[r2SCAN+rVV10] Ba3PtSe2 in Immm, No. 71: Se rms displacement from equilibrium along a, ⟨u_a²⟩^(1/2), at 298 K = 0.107 Å, RMS atomic displacement (Se, b axis, 298 K) = 0.105 Å, Se c-axis RMS displacement at 298 K = 0.109 Å
[r2SCAN+U] ZnCo2SbO6 in P1, No. 1: Zn rms displacement from equilibrium along a, ⟨u_a²⟩^(1/2), at 298 K = 0.077 Å, RMS atomic displacement (Zn, b axis, 298 K) = 0.077 Å, Zn c-axis RMS displacement at 298 K = 0.087 Å, Co rms displacement from equilibrium along a, ⟨u_a²⟩^(1/2), at 298 K = 0.066 Å, RMS atomic displacement (Co, b axis, 298 K) = 0.065 Å, Co c-axis RMS displacement at 298 K = 0.072 Å
[r²SCAN] La2ScCrS6 in P21/c, No. 14: La rms displacement from equilibrium along a, ⟨u_a²⟩^(1/2), at 298 K = 0.103 Å, RMS atomic displacement (La, b axis, 298 K) = 0.084 Å, La c-axis RMS displacement at 298 K = 0.095 Å, Sc rms displacement from equilibrium along a, ⟨u_a²⟩^(1/2), at 298 K = 0.087 Å, RMS atomic displacement (Sc, b axis, 298 K) = 0.085 Å, Sc c-axis RMS displacement at 298 K = 0.085 Å
[r²SCAN] chalcopyrite GaAlAs2: Ga c-axis RMS displacement at 298 K = 0.090 Å, u_rms of Ga perpendicular to c at 298 K = 0.091 Å, Al c-axis RMS displacement at 298 K = 0.090 Å, u_rms of Al perpendicular to c at 298 K = 0.090 Å, As c-axis RMS displacement at 298 K = 0.083 Å, u_rms of As perpendicular to c at 298 K = 0.084 Å
[r2SCAN+U] PrCrTeO6 in P-31c, No. 163: O c-axis RMS displacement at 298 K = 0.086 Å, u_rms of O perpendicular to c at 298 K = 0.081 Å
[r²SCAN] SrCa2S3 in Immm: Sr rms displacement from equilibrium along a, ⟨u_a²⟩^(1/2), at 298 K = 0.087 Å, RMS atomic displacement (Sr, b axis, 298 K) = 0.084 Å, Sr c-axis RMS displacement at 298 K = 0.089 Å, Ca rms displacement from equilibrium along a, ⟨u_a²⟩^(1/2), at 298 K = 0.092 Å, RMS atomic displacement (Ca, b axis, 298 K) = 0.096 Å, Ca c-axis RMS displacement at 298 K = 0.091 Å
[r²SCAN] TmPS in Pnma, No. 62: S rms displacement from equilibrium along a, ⟨u_a²⟩^(1/2), at 298 K = 0.071 Å, RMS atomic displacement (S, b axis, 298 K) = 0.070 Å, S c-axis RMS displacement at 298 K = 0.076 Å
[r²SCAN] LaGa2Al2 in I4/mmm, No. 139: La c-axis RMS displacement at 298 K = 0.089 Å, u_rms of La perpendicular to c at 298 K = 0.084 Å, Ga c-axis RMS displacement at 298 K = 0.095 Å, u_rms of Ga perpendicular to c at 298 K = 0.092 Å, Al c-axis RMS displacement at 298 K = 0.095 Å, u_rms of Al perpendicular to c at 298 K = 0.099 Å
[r²SCAN] MgMnHfSe4 in Imma: Hf rms displacement from equilibrium along a, ⟨u_a²⟩^(1/2), at 298 K = 0.119 Å, RMS atomic displacement (Hf, b axis, 298 K) = 0.103 Å, Hf c-axis RMS displacement at 298 K = 0.108 Å, Se rms displacement from equilibrium along a, ⟨u_a²⟩^(1/2), at 298 K = 0.107 Å, RMS atomic displacement (Se, b axis, 298 K) = 0.102 Å, Se c-axis RMS displacement at 298 K = 0.107 Å
[r²SCAN] YMg2 Laves phase: Y c-axis RMS displacement at 298 K = 0.109 Å, u_rms of Y perpendicular to c at 298 K = 0.112 Å, Mg c-axis RMS displacement at 298 K = 0.110 Å, u_rms of Mg perpendicular to c at 298 K = 0.110 Å
[r²SCAN] Cu2ZnF8 in P21/c: F rms displacement from equilibrium along a, ⟨u_a²⟩^(1/2), at 298 K = 0.127 Å, RMS atomic displacement (F, b axis, 298 K) = 0.151 Å, F c-axis RMS displacement at 298 K = 0.125 Å
[r2SCAN+U] Mn2GeO4 in Pbam: O rms displacement from equilibrium along a, ⟨u_a²⟩^(1/2), at 298 K = 0.073 Å, RMS atomic displacement (O, b axis, 298 K) = 0.075 Å, O c-axis RMS displacement at 298 K = 0.071 Å